Simulation summary

Calculations on barium nickel tetrafluoride (Cmc2₁) with HSE06 yield a unit cell volume (24 atoms) of 356.9 Å³ and a volume per atom of 14.87 Å³.

Calculations on TiNi2Si2 (I4/mmm) with r2SCAN yield a cell volume V (10 atoms) of 127.5 Å³.